1. Sn6Ge2SSe5Te2 in Pm, no. 6: rev-vdW-DF2 unit cell volume 437.6 Å³, number of atoms in the cell 16
2. tetragonal perovskite PbCsIBr2 in P4/mbm, no. 127: r2SCAN+rVV10 unit cell volume (Z = 2) 415.5 Å³